DFT results

Within r2SCAN+rVV10, K3Fe2Se4 (space group Pnma) is found to have an elastic constant C44 of 12.0 GPa, an elastic constant C55 of 14.6 GPa and an elastic constant C66 of 13.9 GPa.
Within r2SCAN, V4WRu3 (space group Pmmm) is found to have an elastic constant C11 of 426 GPa, an elastic constant C12 of 185 GPa, an elastic constant C13 of 174 GPa, an elastic constant C22 of 408 GPa, an elastic constant C23 of 192 GPa and an elastic constant C33 of 412 GPa.
Within r2SCAN, W3Mg2Cs2O12 (space group P213) is found to have an elastic constant C11 of 88.4 GPa, an elastic constant C12 of 21.1 GPa and an elastic constant C44 of 28.5 GPa.
Within r2SCAN, FeB (space group Cmcm) is found to have an elastic constant C11 of 410 GPa, an elastic constant C12 of 148 GPa, an elastic constant C13 of 165 GPa, an elastic constant C22 of 495 GPa, an elastic constant C23 of 140 GPa and an elastic constant C33 of 499 GPa.
Pd3NiLa4 (space group Pmm2) was studied in r2SCAN, where its elastic constant C44 equals 28.5 GPa, its elastic constant C55 equals 15.2 GPa and its elastic constant C66 equals 19.8 GPa.
CoMg4 (space group Ibam) was studied in r2SCAN, where its elastic constant C11 equals 62.4 GPa, its elastic constant C12 equals 34.2 GPa, its elastic constant C13 equals 24.1 GPa, its elastic constant C22 equals 112 GPa, its elastic constant C23 equals 9.9 GPa and its elastic constant C33 equals 125 GPa.
Within r2SCAN+rVV10, NbTa2Se6 (space group C2/m) is found to have an elastic constant C11 of 51.8 GPa, an elastic constant C12 of 16.7 GPa, an elastic constant C13 of 43.9 GPa, an elastic constant C22 of 136 GPa, an elastic constant C23 of 21.0 GPa and an elastic constant C33 of 71.7 GPa.
In2IrSr (space group Cmcm) was studied in r2SCAN, where its elastic constant C11 equals 98.8 GPa, its elastic constant C12 equals 38.3 GPa, its elastic constant C13 equals 80.6 GPa, its elastic constant C22 equals 71.0 GPa, its elastic constant C23 equals 33.4 GPa and its elastic constant C33 equals 103 GPa.